Ti4CoNiAl5 in Pm was studied in DFT-HSE06, where its unit cell volume equals 166.9 Å³ and its number of formula units Z equals 1.

Within PET-MAD-S 1.6 (machine-learned potential), K$_3$F$_2$Br in Immm, orthorhombic is found to have a cell volume V of 303.4 Å³, a number of atoms in the cell of 12 and a volume per atom of 25.28 Å³.